formula, space group, system, theory, remark, result, expt.
monoclinic Fe3Co3Pt2Ni2, "Pm, No. 6", -, DFT (PBEsol), -, E_form 0.0 eV atom⁻¹, -
rhombohedral Zn3GaRhO6, "R3m, No. 160", positive charge carriers (holes), HSE06+SOC, "The holes are so heavy that they may hop rather than move in bands, which the calculation assumes", thermoelectric power at 600 K and a carrier density of 1e+18 cm⁻³ 770 μV K⁻¹; thermoelectric power at 600 K and a carrier density of 1e+19 cm⁻³ 571 μV K⁻¹; thermoelectric power at 600 K and a carrier density of 1e+20 cm⁻³ 372 μV K⁻¹; thermoelectric power at 600 K and a carrier density of 1e+21 cm⁻³ 162 μV K⁻¹, -
monoclinic Ba2Bi2O5, "P21/c, No. 14", sodium-on-bismuth substitution, "r2SCAN, against HSE06's band edges", -, defect acceptor level above the valence band edge 1.05 eV; depth of the defect's deepest level from the nearer band edge 1.13 eV, -
cubic ZrCoPdAl, "F-43m, No. 216", -, r2SCAN meta-GGA, -, mean Bader charge on zirconium atoms 1.58 e; mean Bader charge on cobalt atoms -0.86 e; mean Bader charge on palladium atoms -1.81 e; mean Bader charge on aluminum atoms 1.10 e, -
rhombohedral Co3Ni4, "R3, No. 146", strained +1.5% in shear between [1-100] and [0001], OFR2, -, total magnetic moment per atom 1.1 μB per atom, -
Sc6Se5, C2/m, -, r2SCAN meta-GGA, -, second-order elastic constant C46 15.0 GPa, -
tetragonal AlCrMoO6, "P42nm, No. 102", -, r2SCAN+U, -, mean Bader charge on aluminum atoms 2.60 e; mean Bader charge on chromium atoms 1.93 e; mean Bader charge on molybdenum atoms 2.97 e; mean Bader charge on oxygen atoms -1.25 e, -
MoO3(100) (Pnma) covered by MgTi2O5(001) (Cmcm), -, -, r2SCAN+rVV10, -, W_sep 0.31 J/m^2; minimum distance across the interface d_min 2.16 Å; potential step due to the interface dipole -0.93 eV, -
F-43m SiGe(110) on Fd-3m Si(110), -, -, HSE06 hybrid DFT, not checked against measurements, valence band lineup (SiGe measured from Si) 0.45 eV; conduction band lineup (SiGe measured from Si) 0.34 eV, "the interface of Si with Si0.5Ge0.5: valence band offset 360 meV (Si0.5Ge0.5's edge is the higher, film, strained, on unstrained Si (y = 0), error 60 meV, in situ x-ray photoemission), conduction band offset 165 meV, or 0.165 eV (Si0.5Ge0.5's edge is the higher, film, strained superlattice, on Si0.75Ge0.25 buffer, thermally activated vertical transport)"
triclinic V2MoSiO6, "P1, No. 1", -, r2SCAN+U, -, electron effective mass m* 5.40 m_e, -
rhombohedral BaNiSe2O8, "R-3, No. 148", -, DFT (PBEsol), -, largest atomic spin magnetic moment 1.582 μ_B, -
hexagonal La3CuSnSe7, "P63, No. 173", "ε_biax = +2.4% in the (0001) plane, all other strains zero", r2SCAN meta-GGA, -, lowest ω_opt(Γ) (< 0 if imaginary) 37.16 1/cm; direction-averaged optical dielectric constant 7.726; directionally averaged long-wavelength refractive index 2.780, -